Computed values

compound  space group  functional  result
W8Pd  No. 139  OFR2  volume of the unit cell 283.3 Å³; number of formula units Z 2; volume per atom 15.74 Å³
Sc2HfSe5  No. 12  r2SCAN+rVV10  volume of the unit cell (16 atoms) 397.1 Å³
CuTlTe2  I-42d  LDA  volume of the unit cell 484.1 Å³; number of atoms in the cell 16
antiperovskite Cr3GaN  Pm-3m  PET-OMAD-S (machine-learned potential)  volume of the unit cell (5 atoms) 53.85 Å³; volume per atom 10.77 Å³
Zr5Hg4C4  No. 164  r2SCAN  volume of the unit cell 223.2 Å³; number of atoms in the cell 13; volume per atom 17.17 Å³
Ti3Rh5  No. 55  r2SCAN  volume of the unit cell (Z = 2) 229.6 Å³
α-quartz silicon(IV) oxide  No. 154  revPBE  volume of the unit cell 124.6 Å³; number of atoms in the cell 9
LiTiCl4  No. 119  r2SCAN+U  volume of the unit cell (12 atoms) 269.8 Å³